DFT results

compound & space group & functional & result \\
\hline
orthorhombic Hf₂ZrVO₈ & No. 25 & WC & unit-cell volume 126.5 Å³; number of atoms in the cell 12; volume per atom 10.54 Å³ \\
orthorhombic LaLu₅IrSe₂ & No. 38 & r²SCAN+SOC & unit-cell volume (Z = 2) 432.0 Å³ \\
cubic TiAuZnAl & No. 216 & OFR2 & unit-cell volume (16 atoms) 248.8 Å³ \\
rhombohedral InGa₃BBi₅ & No. 160 & r2SCAN & unit-cell volume (hexagonal axes, Z = 3) 931.2 Å³ \\
orthorhombic In₃AlP₂As₂ & No. 38 & PBEsol & unit-cell volume (16 atoms) 405.6 Å³ \\
monoclinic Ag₄InSn₃Sb₄ & No. 6 & SG4 & unit-cell volume (Z = 1) 274.9 Å³ \\
cubic hafnium oxide & No. 225 & MS2 & unit-cell volume (Z = 4) 126.8 Å³ \\
cubic MgIn₃ & No. 221 & r²SCAN+rVV10 & unit-cell volume 95.52 Å³; number of formula units Z 1 \\